First-principles data

| Formula | Symmetry | Case | Method | Remark | Result |
|---|---|---|---|---|---|
| GaAlP2 | P-4m2 | electrons | r2SCAN + SOC | - | thermoelectric power at 600 K and a carrier density of 1e+18 cm⁻³ -615 μV K⁻¹; thermoelectric power at 600 K and a carrier density of 1e+19 cm⁻³ -418 μV K⁻¹; thermoelectric power at 600 K and a carrier density of 1e+20 cm⁻³ -228 μV K⁻¹; thermoelectric power at 600 K and a carrier density of 1e+21 cm⁻³ -85 μV K⁻¹ |
| Li$_{5}$TaO$_{5}$ | C2/m, no. 12 | Ta$_{Li}$ defect, atomic position 4i: 0.29, 0, 0.15 | r2SCAN with HSE06 band edges | further charges may be stable | number of singly occupied orbitals in the +4 charge state 0.00; number of singly occupied orbitals in the +3 charge state 1; number of singly occupied orbitals in the +2 charge state 0.00; number of singly occupied orbitals in the 0 charge state 2; number of singly occupied orbitals in the -1 charge state 3 |
| Pn$\bar{3}$m SiC$_{2}$N$_{4}$(100) (distorted by relaxation) deposited on I4/mmm WSi$_{2}$(001) | - | - | r2SCAN+rVV10 | an idealized interface; this method failed its lab check | ion-clamped inverse interfacial capacitance C$_{i}$⁻¹ -2.9 m²/F; EOT increase with ions held fixed -1.0 Å |
| La$_{2}$RhPt$_{3}$Ge$_{4}$ | P$\bar{4}$m2, no. 115 | - | PET-OMAD-S (machine-learned potential) | - | formation energy from the elements -0.98 eV/atom |
| Fm$\bar{3}$m HfN(100) deposited on Fm$\bar{3}$m Co(100) | - | - | r2SCAN+rVV10 | - | W$_{sep}$ 3.14 J/m²; minimum interfacial distance 2.19 Å; ΔΦ (HfN relative to Co) -2.04 eV |
| DyBiSbAsSe$_{6}$ | P2$_{1}$/m, no. 11 | - | Meep, on r2SCAN with the gap of HSE06 | - | WGP extinction ratio at 365 nm 58.4 dB; pass-axis transmittance of the wire grid at 365 nm 58 % |
| diamond(100) with a ZrW$_{2}$ overlayer | - | - | r2SCAN with HSE06 band edges | this method failed its lab check | electron injection barrier 3.95 eV; hole injection barrier 1.34 eV |
| Ta$_{4}$Se$_{7}$S | Pm, no. 6 | - | vdW-DF-cx | doubtful: it includes the strain energy of another functional's geometry | energy relative to the composition-weighted average of TaSe$_{2}$ and TaS$_{2}$ in their R3m forms 2.553 meV/atom |
| (11$\bar{2}$0) Be$_{2}$HgZnTe$_{4}$ surface | P3m1, no. 156 | 6.3-Å-thick slab | PET-MAD-S 1.6 (machine-learned potential) | - | surface energy 0.23 J/m² |
| Sr$_{2}$GaNbO$_{6}$ | I4/m, no. 87 | V$_{Ga}$ defect | HSE06 | - | (1+/3−) defect level above the top of the valence band 1.34 eV; (1+/3−) defect level below the bottom of the conduction band 3.62 eV |
| TlPb$_{2}$BrCl$_{4}$ | C2/m, no. 12 | - | r2SCAN+rVV10 | - | energy spacing of the two uppermost valence bands 0.37 eV |
| In2TeSe2 | I41md | - | r2SCAN+rVV10 | - | single-crystal elastic constant C11 39.0 GPa; single-crystal elastic constant C12 9.5 GPa; single-crystal elastic constant C13 9.0 GPa; single-crystal elastic constant C33 30.9 GPa; single-crystal elastic constant C44 12.8 GPa; single-crystal elastic constant C66 6.9 GPa |
| AlSiP$_{3}$ | Pnma, no. 62 | V$_{Si}$ defect | HSE06 | - | (2+/1+) defect level above the top of the valence band 0.56 eV; (2+/1+) defect level below the bottom of the conduction band 0.31 eV |
| SiSe$_{2}$ | I$\bar{4}$2d, no. 122 | Si$_{Se}$ defect | r2SCAN+rVV10 with HSE06 band edges | - | (1−/2−) defect level above the top of the valence band 2.95 eV; (1−/2−) defect level below the bottom of the conduction band 0.32 eV |
| (100) Sr$_{3}$Al$_{2}$Bi$_{4}$ surface | C2/c, no. 15 | terminated by Al over Bi, from the bulk band edges | HSE06 | - | E$_{vac}$ − E$_{CBM}$ 3.29 eV |
| Zn$_{3}$HgV$_{4}$O$_{14}$ | C2, no. 5 | - | WC | doubtful: it includes the strain energy of another functional's geometry | formation energy from the elements -1.90 eV/atom |